Simulation summary

crystal, symmetry, case, method, result
UCuPN, #129, -, r2SCAN meta-GGA, total magnetic moment per atom 0.3 μB per atom
CsGdMnSe3, #63, -, r2SCAN+rVV10, "single-axis rms displacement u_rms (Cs, 298 K) 0.155 angstrom; single-axis rms displacement u_rms (Gd, 298 K) 0.104 angstrom; single-axis rms displacement u_rms (Mn, 298 K) 0.115 angstrom; single-axis rms displacement u_rms (Se, 298 K) 0.110 angstrom"
BiInTe3, P21/m, -, r2SCAN+rVV10, volumetric mass density 6.01 g/cc; formation energy with respect to competing phases 109 meV/atom; E_coh 2.78 eV atom⁻¹
rorisite (CaClF), -, "(1 1 3) face, top layer Cl, then Ca", r2SCAN meta-GGA, outward shift δz of outer Cl atoms with respect to mid-slab -0.08 angstrom
Ti2RhPt9, #123, -, r2SCAN meta-GGA, DOS at the Fermi level 0.90 per eV per atom
BaEu2PdO5, #127, -, r2SCAN meta-GGA, spin splitting between the valence band edges 0.27 eV; conduction band edge splitting ΔEc between spin channels 2.58 eV
GaRuO4, #109, start: r²SCAN, G0W0@r2SCAN, spin splitting of the conduction band edge (r2SCAN+G0W0) 0.00 eV; energy separation between the spin-up and spin-down valence band maxima in single-shot GW starting from r2SCAN 0.00 eV
Ag2B2SeTe3, #5, -, r2SCAN0, computed minimum direct band gap 2.599 eV
PrTl3, #221, -, r2SCAN meta-GGA, Drude plasma frequency 5.49 eV; root-mean-square Fermi velocity 8.31 ×10⁵ m/s; product of electrical resistivity ρ and carrier mean free path λ 15.0 ×10⁻¹⁶ Ω m²
Mg11Rh2, I-43m, -, r2SCAN meta-GGA, Rh 4d contribution to N(EF) in states per eV per Rh atom 0.47
TlCdMoF7, Cmcm, -, r2SCAN+U, mean Bader charge on thallium atoms 0.93 e; mean Bader charge on cadmium atoms 1.57 e; mean Bader charge on molybdenum atoms 2.63 e; mean Bader charge on fluorine atoms -0.73 e
Pd2CuZn, #12, -, DFT (PBEsol), softest optical mode frequency at q = 0 (negative if unstable) 120.5 cm-1
TiIrGe, #62, -, r2SCAN meta-GGA, reflectance (λ = 450 nm) 49 %; reflectance (λ = 550 nm) 50 %; reflectance (λ = 633 nm) 53 %; reflectance (λ = 650 nm) 54 %
TaVRh2, P4/mmm, -, r2SCAN meta-GGA, volume per atom 15 Å^3/atom
C3H10CuO8, #2, -, r2SCAN+rVV10, average atomic basin volume of copper from Bader analysis 9.4 Å³; average atomic basin volume of hydrogen from Bader analysis 2.4 Å³; average atomic basin volume of carbon from Bader analysis 6.2 Å³; average atomic basin volume of oxygen from Bader analysis 15.7 Å³
Tl3Cu2MnBr9, P-3m1, -, HSE06 hybrid DFT, magnitude of the largest Mn magnetic moment within atomic spheres 4.32 Bohr magnetons; magnitude of the largest Cu magnetic moment within atomic spheres 0.37 Bohr magnetons; magnitude of the largest Br magnetic moment within atomic spheres 0.13 Bohr magnetons